DFT results

According to r²SCAN+rVV10, Pb$_2$C$_2$O$_4$Br$_2$ in No. 12 has a m$_e$* along b of 1.5 mₑ and an electron effective mass along a of 3.4 mₑ. At the r²SCAN level, Rb2AsO3F in Pnma shows an electron effective mass along a of 0.50 mₑ, a m$_e$* along b of 0.53 mₑ and an electron effective mass along the c axis of 0.53 mₑ. At the r²SCAN level, Tl2BiU3O12 in R-3m shows an ab-plane effective electron mass of 6.7 mₑ and an electron effective mass along the c axis of 3.9 mₑ. According to r²SCAN+rVV10, BeK$_2$Rb$_2$P$_2$ in No. 166 has an ab-plane effective electron mass of 0.33 mₑ and an electron effective mass along the c axis of 0.34 mₑ. At the r²SCAN level, Cu7P12S9Br7 in P63mc shows an electron effective mass along the c axis of 0.76 mₑ. According to r²SCAN+rVV10, ZnH$_6$S$_4$O$_{16}$ in No. 14 has an electron effective mass m$_e$* at 16° from a of 0.57 mₑ, a m$_e$* along b of 0.60 mₑ and an electron effective mass at 16° from c* of 0.63 mₑ. According to r²SCAN, Ag$_2$Nb$_4$O$_{19}$Se$_4$ in No. 2 has an electron m* at 12° relative to the c axis of 0.74 mₑ, an electron effective mass along a direction 25° from [11$\bar{1}$] of 1.8 mₑ and an electron effective mass at 14° from the normal to the bc plane of 4.2 mₑ. According to r²SCAN+rVV10, Ag$_2$Ba$_3$Te$_4$ in No. 12 has a m$_e$* along b of 0.27 mₑ, an electron effective mass m$_e$* at 5° from a of 0.82 mₑ and an electron effective mass at 5° from c* of 1.8 mₑ. According to r²SCAN+rVV10, TcAg$_3$Br$_7$ in No. 8 has a m$_e$* along b of 5.8 mₑ, an electron effective mass along a direction 23° from [101] of 7.9 mₑ and an electron effective mass along a direction 4° from [10$\bar{1}$] of 9.8 mₑ. According to r²SCAN+rVV10, AcCa$_2$TlSe$_4$ in No. 10 has a [101]-direction electron mass of 0.34 mₑ, a m$_e$* along b of 0.36 mₑ and a [10$\bar{1}$]-direction electron mass of 5.8 mₑ. At the r²SCAN+rVV10 level, Ga$_2$HgSrCl$_8$ in No. 148 shows an ab-plane effective electron mass of 0.84 mₑ and an electron effective mass along the c axis of 1.3 mₑ. At the r²SCAN level, LiZnPO4 in Pna21 shows a m$_e$* along b of 0.54 mₑ, an electron effective mass along the c axis of 0.54 mₑ and an electron effective mass along a of 0.54 mₑ. According to r²SCAN, zinc fluoride in No. 137 has an ab-plane effective electron mass of 0.44 mₑ and an electron effective mass along the c axis of 0.46 mₑ. According to r²SCAN+rVV10, ordered MoTe$_{0.5}$S$_{1.5}$ in No. 156 has an ab-plane effective electron mass of 0.42 mₑ. According to r²SCAN, AgGaS$_2$O$_8$ in No. 12 has a m$_e$* along b of 0.43 mₑ, an electron effective mass along a direction 3° from [10$\bar{1}$] of 0.50 mₑ and an electron effective mass along a direction 8° from [101] of 0.56 mₑ. According to r²SCAN, T′-phase praseodymium cuprate has an ab-plane effective electron mass of 0.53 mₑ. According to r²SCAN+U, WVCa$_2$O$_6$ in No. 12 has an electron effective mass at 3° from the normal to the bc plane of 0.89 mₑ, a m$_e$* along b of 1.4 mₑ and an electron m* at 3° relative to the c axis of 1.5 mₑ. According to r²SCAN+rVV10, K3SmTb2Te6 in C2/m has a m$_e$* along b of 0.41 mₑ, an electron effective mass along a of 0.41 mₑ and an electron effective mass perpendicular to the ab plane of 0.72 mₑ. According to r²SCAN+rVV10, RbYbSb in P4/nmm has an ab-plane effective electron mass of 0.85 mₑ and an electron effective mass along the c axis of 0.45 mₑ. According to r²SCAN, K3NaOs2O8 in P-3m1 has an ab-plane effective electron mass of 9.0 mₑ and an electron effective mass along the c axis of 35 mₑ. According to r²SCAN+U, UScSr$_2$O$_6$ in No. 14 has an electron effective mass at 10° from c* of 1.7 mₑ, a m$_e$* along b of 2.0 mₑ and an electron effective mass m$_e$* at 10° from a of 2.2 mₑ. According to r²SCAN, Mg$_2$Ag$_3$SbO$_6$ in No. 151 has an ab-plane effective electron mass of 0.63 mₑ and an electron effective mass along the c axis of 0.29 mₑ. At the r²SCAN+rVV10 level, C8H9CuN5O3S in P-1 shows an electron effective mass along a direction 2° from [1$\bar{1}$0] of 9.2 mₑ. According to r²SCAN, MnZn$_4$S$_5$ in No. 8 has an electron effective mass at 7° from c* of 0.59 mₑ, a m$_e$* along b of 0.62 mₑ and an electron effective mass m$_e$* at 7° from a of 0.70 mₑ. According to r²SCAN+U, CsMo2O2(PO4)(P2O7) in P2/c has an electron effective mass m$_e$* at 5° from a of 11 mₑ and an electron effective mass at 5° from c* of 31 mₑ. According to r²SCAN+rVV10, C$_6$H$_6$Br$_2$Cl$_2$CuN$_4$ in No. 14 has an electron effective mass along a direction 7° from [101] of 3.0 mₑ, an electron effective mass m$_e$* at 25° from a of 11 mₑ and a m$_e$* along b of 36 mₑ. At the r²SCAN level, MgCu$_2$Se$_2$ in No. 166 shows an ab-plane effective electron mass of 0.10 mₑ and an electron effective mass along the c axis of 0.12 mₑ. At the r²SCAN level, Ag2PbZrF8 in Pmmm shows an electron effective mass along a of 1.4 mₑ, an electron effective mass along the c axis of 1.6 mₑ and a m$_e$* along b of 2.0 mₑ. According to r²SCAN+rVV10, Ta$_2$Rb$_3$NCl$_{10}$ in No. 139 has an ab-plane effective electron mass of 1.4 mₑ and an electron effective mass along the c axis of 7.2 mₑ. According to r²SCAN+rVV10, bromine trifluoride in No. 36 has an electron effective mass along the c axis of 1.5 mₑ, a m$_e$* along b of 2.4 mₑ and an electron effective mass along a of 4.3 mₑ. At the r²SCAN+rVV10 level, InBiCaCl$_6$ in No. 163 shows an ab-plane effective electron mass of 1.6 mₑ and an electron effective mass along the c axis of 1.4 mₑ. According to r²SCAN+rVV10, ordered NaMg$_{0.5}$Zn$_{0.5}$Bi in No. 72 has an electron effective mass along a of 0.24 mₑ, an electron effective mass along the c axis of 0.38 mₑ and a m$_e$* along b of 0.57 mₑ.